DFT results

Formula, Space group, Functional, Result
AuBaGa2Zn, I-4m2, r²SCAN, volume of the unit cell (10 atoms) 224.8 Å³
CPb3Si2, I-4m2, LDA, unit-cell volume (Z = 2) 299.8 Å³
Cr3Cs2NpO12, R3, r²SCAN, "unit-cell volume (hexagonal axes, Z = 3) 901.8 Å³"
Pb3S2Se4Zn3, P-3m1, LDA, unit cell volume (12 atoms) 263.5 Å³
Sb2SiZn, P3m1, LDA, volume of the unit cell (4 atoms) 108.0 Å³
hcp Cu, P63/mmc, r²SCAN, unit cell volume 22.90 Å³; number of atoms in the cell 2
AsClHg2, P3m1, LAK, conventional cell volume 130.4 Å³; number of formula units Z 1
Mg4IrCu3, P4/mmm, PET-MAD-S 1.6 (machine-learned potential), unit-cell volume (Z = 1) 118.9 Å³; volume per atom 14.86 Å³
NbPt3, Pm-3m, HSE06, unit cell volume 62.06 Å³; number of atoms in the cell 4; volume per atom 15.51 Å³
RbNa2MnO3, Pnma, PBE+U, volume of the unit cell 448.8 Å³; number of formula units Z 4; volume per atom 16.03 Å³
Pd2Si, Pnnm, PBEsol, volume of the unit cell 86.90 Å³; number of formula units Z 2
CsCl-type LaTl, -, PBE, volume of the unit cell (2 atoms) 63.72 Å³
Ag2Pt3W, P4/mmm, PBEsol, unit cell volume 93.18 Å³; number of formula units Z 1
Cu4Si2Y3, C2/m, r²SCAN+SOC, unit cell volume 332.3 Å³; number of atoms in the cell 18
AlCd8, I4/mmm, LDA, volume of the unit cell 353.9 Å³; number of atoms in the cell 18; volume per atom 19.66 Å³
LaPdSb, P63mc, PBEsol, conventional cell volume 146.3 Å³; number of atoms in the cell 6; volume per atom 24.38 Å³
BiBr6Cs2In, I4/m, r²SCAN, cell volume (20 atoms) 817.6 Å³
CsCl-type ITl, Pm-3m, CHGNet 0.3.0 (machine-learned potential), conventional cell volume 76.70 Å³; number of atoms in the cell 2; volume per atom 38.35 Å³
Ag2CaI6Sr, R-3, r²SCAN+rVV10, volume of the conventional unit cell (hexagonal axes) 1188 Å³; number of formula units Z 3
GaTiZr4, P4/mmm, PBEsol, cell volume V 120.3 Å³; number of formula units Z 1
O8SiSnTi2, Pmmm, r²SCAN, volume of the conventional unit cell 123.4 Å³; number of formula units Z 1
Au2Ru3Sc6, Immm, r²SCAN+SOC, cell volume (22 atoms) 405.3 Å³; volume per atom 18.42 Å³
ilmenite-type CdGeO3, -, r²SCAN, unit cell volume (hexagonal axes) 339.6 Å³; number of formula units Z 6
C5HfSi2W2, P3m1, r²SCAN+SOC, volume of the conventional unit cell (10 atoms) 124.4 Å³
NbO8RuW2, Cmmm, PET-OMAD-S (machine-learned potential), unit cell volume (24 atoms) 264.9 Å³
SbSn4Te3, I4/mmm, optB86b-vdW, conventional cell volume (16 atoms) 498.7 Å³
Co3Cu6Ti2Zr, Fmmm, HSE06, volume of the unit cell (48 atoms) 600.7 Å³
GaPdY, Pnma, r²SCAN, volume of the unit cell 235.2 Å³; number of formula units Z 4
AgAu2Ga2Sc, P-3m1, PET-OMAD-S (machine-learned potential), conventional cell volume (Z = 1) 102.6 Å³; volume per atom 17.10 Å³
NaSbZn, P63/mmc, r²SCAN, unit cell volume (Z = 2) 156.4 Å³
Ag2V2TiSe6, P-31m, PBEsol, unit-cell volume (11 atoms) 218.2 Å³; volume per atom 19.84 Å³
HfN4Zr3, Cmmm, PET-OMat-S (machine-learned potential), volume of the unit cell 192.3 Å³; number of formula units Z 2; volume per atom 12.02 Å³